Computed values

trigonal InVCSn (P3m1) was studied in PET-OMat-S (machine-learned potential), where its volume of the unit cell (4 atoms) equals 81.00 Å³.